According to DFT-r2SCAN, the (210) surface of Sc2Co5GaB2 [P4/mbm] has a specific surface energy of 2.56 J m-2.

According to DFT-r2SCAN, Br1 Gd3 O8 Si2(110) [No. 46] has a specific surface energy of 0.97 J m-2.

According to DFT-r2SCAN, O19 Pb4 Rh6(100) [No. 197] has a specific surface energy of 0.73 J m-2.

At the DFT-r2SCAN level, B1 HfN(100) shows a specific surface energy of 1.67 J m-2.

At the DFT-HSE06 level, Ag2 Al1 Te3(010) [No. 9] (6.6 Å thick layer) (remark: doubtful: it includes the strain energy of another functional's geometry) shows a specific surface energy of 0.35 J m-2.

According to DFT-r2SCAN, C2 N2 O2 Sr1(112̄0) [No. 161] (O termination above O and Sr) has a specific surface energy of 0.83 J m-2.

At the DFT-r2SCAN level, Ca7 Cu16 S16 Zn1(111̄) [No. 5] shows a specific surface energy of 0.36 J m-2.

According to DFT-PBEsol, Nb1 Pd1 Zn2(110) [No. 123] (4.1 Å thick layer) has a specific surface energy of 1.70 J m-2.

At the r2SCAN+rVV10 level, As1 Sc3 Te3(310) [No. 221] (remark: perhaps lowered by a distortion) shows a specific surface energy of 0.62 J m-2.

At the DFT-r2SCAN level, F3 N1(202̄1) [No. 186] shows a specific surface energy of 0.02 J m-2.

At the DFT-r2SCAN level, the (10-11) surface of GdTi6Sn4 [R-3m] (ending in half a plane of Gd over TiSn) shows a specific surface energy of 1.45 J m-2.

According to r2SCAN+rVV10, the (010) surface of BaTiWO6 [Pmc21] has a specific surface energy of 0.82 J m-2.

At the DFT-r2SCAN level, Rh1 Sb1 Y1(0001) [No. 186] shows a specific surface energy of 1.32 J m-2.

According to DFT-r2SCAN, the (21-31) surface of Ti3N [P6322] has a specific surface energy of 2.49 J m-2.

At the sX-LDA level, Li2 O1(110) [No. 136] (9.1 Å thick layer) (remark: doubtful: it includes the strain energy of another functional's geometry) shows a specific surface energy of 0.86 J m-2.

At the r2SCAN+rVV10 level, Li1 Se5 Sn4(110) [No. 87] shows a specific surface energy of 0.39 J m-2.

According to DFT-r2SCAN, Co4 Ga1 Nd1(213̄0) [No. 191] has a specific surface energy of 1.66 J m-2.

At the DFT-r2SCAN level, C1 Ga3 Ta2 Zr3(311) [No. 63] shows a specific surface energy of 2.05 J m-2.

According to r2SCAN+rVV10, As1 Ca2 O1 Sb1 Sr2(210) [No. 107] (As1 Ca2 O1 Sb1 Sr2 termination above As1 Ca2 O1 Sb1 Sr2) has a specific surface energy of 1.13 J m-2.

According to DFT-r2SCAN, the (102) surface of Cu3AsS4 [I-42m] has a specific surface energy of 0.35 J m-2.

According to r2SCAN+U+rVV10, the (10-11) surface of Mn3AlI7 [R-3] has a specific surface energy of 0.22 J m-2.

At the r2SCAN+U level, the (311) surface of Sr2CoNbO6 [Fm-3m] (no spin) shows a specific surface energy of 1.58 J m-2.

At the r2SCAN+rVV10 level, the (001) surface of Sr2PtO3 [Imm2] shows a specific surface energy of 0.90 J m-2.

At the DFT-r2SCAN level, Ge1 Hf1 Zr2(001) [No. 86] shows a specific surface energy of 1.84 J m-2.

According to DFT-r2SCAN, La5 Si1 Te4(100) [No. 87] (10.0 Å thick layer) has a specific surface energy of 0.80 J m-2.

At the DFT-r2SCAN level, P3 Sn4(101̄7) [No. 166] shows a specific surface energy of 0.43 J m-2.

At the DFT-PBEsol level, L11 AgSbTe₂(101̄4) shows a specific surface energy of 0.30 J m-2.

At the PET-OMat-S (machine-learned potential) level, Co2 Sc5(001) [No. 15] (15.8 Å thick layer) shows a specific surface energy of 1.28 J m-2.

At the MACE-MPA-0 (machine-learned potential) level, Ca1 Mg1 P1(100) [No. 139] (8.2 Å thick layer) shows a specific surface energy of 0.80 J m-2.

According to DFT-r2SCAN, the (0001) surface of MnNi4Ga3 [R-3m] (ending in half a plane of Ga over Ni) has a specific surface energy of 1.75 J m-2.

At the PET-OMAD-S (machine-learned potential) level, Si6 Ta1 V2(001) [No. 21] (6.4 Å thick layer) shows a specific surface energy of 2.18 J m-2.

At the EAM (force field) level, Fe1 Ni8 Pt2(100) [No. 12] (12.3 Å thick layer) shows a specific surface energy of 2.97 J m-2.